Computed values

| Crystal | Space group | Theory | Remark | me* [mₑ] |
|---|---|---|---|---|
| Zn₃HgS₃Se | R3m | PBEsol+D3(BJ) | - | 0.11 |
| C₁₀H₆Se₂ | P1̄ | r²SCAN+D3(BJ) | - | 1.39 |
| ZnSn₂PbSe₄ | Cm | DFT-r2SCAN | - | 0.28 |
| MgHg₃CdSe₅ | C222₁ | DFT-r2SCAN | - | 0.04 |
| C₆H₂₀N₆O₈Pt | P1̄ | r²SCAN+rVV10 | - | 9.80 |
| La2PH3 | P-3m1 | DFT-r2SCAN | - | 0.36 |
| Cu2TiCl6 | R3 | rVV10 | doubtful | 3.71 |
| V₂O₅ | Cmcm | r²SCAN+rVV10 | - | 3.60 |